Compound	Space group	Theory	Result
Y<sub>4</sub>TeS<sub>3</sub>	P6<sub>3</sub>/mmc	r²SCAN	distance to the convex hull 9 meV atom⁻¹; cohesive energy (E<sub>coh</sub>) 5.55 eV per atom; DOS at the Fermi level 0.33 per eV per atom; bare linear specific-heat coefficient γ<sub>b</sub> 6.32 mJ/(mol K²); calculated density 5.23 g/cc; formation energy E<sub>f</sub> calculated with spin–orbit coupling (SOC) -2.093 eV per atom
YFeRu	Imma	r²SCAN	distance to the convex hull 3 meV atom⁻¹; cohesive energy (E<sub>coh</sub>) 5.24 eV per atom; DOS at the Fermi level 0.73 per eV per atom; bare linear specific-heat coefficient γ<sub>b</sub> 5.13 mJ/(mol K²); calculated density 7.87 g/cc
TiMnPt2	P4/mmm	r²SCAN	distance to the convex hull 18 meV atom⁻¹; cohesive energy (E<sub>coh</sub>) 5.68 eV per atom; DOS at the Fermi level 0.74 per eV per atom; bare linear specific-heat coefficient γ<sub>b</sub> 7.00 mJ/(mol K²); calculated density 13.82 g/cc; formation energy E<sub>f</sub> calculated with spin–orbit coupling (SOC) -0.851 eV per atom
La<sub>3</sub>Ni<sub>4</sub>P<sub>4</sub>	Immm	r²SCAN	distance to the convex hull 35 meV atom⁻¹; cohesive energy (E<sub>coh</sub>) 5.17 eV per atom; DOS at the Fermi level 0.44 per eV per atom; bare linear specific-heat coefficient γ<sub>b</sub> 11.6 mJ/(mol K²); calculated density 6.76 g/cc